1. CoNi9Sb2 in No. 123: r2SCAN meta-GGA ⟨q_Bader⟩(Co) 0.25 e, ⟨q_Bader⟩(Ni) -0.10 e, ⟨q_Bader⟩(Sb) 0.31 e